Computed values

r²SCAN run on Hf5ZrS2 [C2] finished: ⟨d⟩ from the S site to its 6 NNs = 2.444 angstrom